Simulation summary

Within PBEsol, Y3CoZn2 [P4/mmm] is found to have a cell volume (6 atoms) of 122.7 Å³.

Sn2GeSe6 [C2/m] was studied in r²SCAN+D3(BJ), where its cell volume equals 454.5 Å³ and its number of formula units Z equals 2.

gallium(III) phosphide (GaP) was studied in GFN1-xTB (tight binding), where its cell volume (8 atoms) equals 180.2 Å³.

ScTm2Na3Te6 [C2/m] was studied in r²SCAN+rVV10, where its cell volume equals 711.8 Å³ and its number of atoms in the cell equals 24.

Within r²SCAN+rVV10, Cu2InAlTe4 [I-4] is found to have a cell volume (16 atoms) of 454.2 Å³.

SnHfS4 [I2_12_12_1] was studied in r2SCAN, where its cell volume equals 1177 Å³, its number of formula units Z equals 8 and its volume per atom equals 24.53 Å³.

Within r²SCAN+rVV10, BeAl2Te4 [I-4] is found to have a cell volume of 401.4 Å³, a number of formula units Z of 2 and a volume per atom of 28.67 Å³.

zirconium nitride fluoride (ZrNF) [F-43m] was studied in rSCAN, where its cell volume (12 atoms) equals 138.5 Å³.

Ga2Rh5Ge [Pbam] was studied in r2SCAN, where its cell volume (Z = 2) equals 220.5 Å³.

irarsite (IrAsS) [P2_13] was studied in PET-OMat-S (machine-learned potential), where its cell volume equals 200.3 Å³, its number of formula units Z equals 4 and its volume per atom equals 16.69 Å³.

Within r2SCAN, Rh2Ca3O6 [C2/m] is found to have a cell volume of 289.3 Å³ and a number of formula units Z of 2.

Zr2ScN3 [Immm] was studied in r2SCAN, where its cell volume (12 atoms) equals 141.7 Å³.

Within r2SCAN, CoLi2Ge [F-43m] is found to have a cell volume (Z = 4) of 205.4 Å³.

Within WC, CuCaTe2 [P4/mmm] is found to have a cell volume of 104.3 Å³ and a number of atoms in the cell of 4.

MoW2Nb2 [Cm] was studied in PBEsol, where its cell volume (Z = 2) equals 161.9 Å³.

Within PET-OMat-S (machine-learned potential), Ge3Sn8C [P3m1] is found to have a cell volume of 359.2 Å³, a number of atoms in the cell of 12 and a volume per atom of 29.93 Å³.

Within r²SCAN+U, VNi6O8 [Fm-3m] is found to have a cell volume of 583.2 Å³ and a number of formula units Z of 4.

Within OFR2, Au2Sr [P6/mmm] is found to have a cell volume (Z = 1) of 74.35 Å³ and a volume per atom of 24.78 Å³.

ZnPtIrZr [I-4m2] was studied in PBEsol, where its cell volume (8 atoms) equals 124.9 Å³.

Within r2SCAN, CaY2Ir2 [P4/mbm] is found to have a cell volume (Z = 2) of 227.6 Å³.

V2Nb2Ta [Cmcm] was studied in r2SCAN, where its cell volume equals 323.9 Å³ and its number of formula units Z equals 4.

Within MACE-MPA-0 (machine-learned potential), Fe5Co3 [C2/m] is found to have a cell volume of 186.9 Å³, a number of formula units Z of 2 and a volume per atom of 11.68 Å³.

Within r2SCAN, Ba3Si2O7 [P2_1/c] is found to have a cell volume (48 atoms) of 844.8 Å³ and a volume per atom of 17.60 Å³.

Within r2SCAN, Mg6SiCTe2 [Fm-3m] is found to have a cell volume (40 atoms) of 847.3 Å³ and a volume per atom of 21.18 Å³.

Al3RhIr2 [Cmmm] was studied in r2SCAN, where its cell volume (Z = 2) equals 160.1 Å³ and its volume per atom equals 13.34 Å³.

PdPTe [Cm] was studied in MACE-MPA-0 (machine-learned potential) (remark: doubtful: it relaxed to a cell whose proportions differ from the given one's by over 8%), where its cell volume equals 119.9 Å³, its number of atoms in the cell equals 6 and its volume per atom equals 19.98 Å³.

SrNiSi3 [I4mm] was studied in PBEsol, where its cell volume equals 166.7 Å³, its number of atoms in the cell equals 10 and its volume per atom equals 16.67 Å³.

Within r2SCAN, Hf2Na5F13 [C2/m] is found to have a cell volume (40 atoms) of 524.4 Å³.

Within PBEsol, Ga5CuZr3 [P-62m] is found to have a cell volume of 150.3 Å³, a number of atoms in the cell of 9 and a volume per atom of 16.70 Å³.

Sc4In2AlGa3N10 [Cm] was studied in PBEsol, where its cell volume equals 425.7 Å³, its number of formula units Z equals 2 and its volume per atom equals 10.64 Å³.

La2Sb [I4/mmm] was studied in PBE, where its cell volume (Z = 4) equals 394.8 Å³.

ZnEuSbF [P4/nmm] was studied in PBEsol, where its cell volume (Z = 2) equals 162.6 Å³ and its volume per atom equals 20.33 Å³.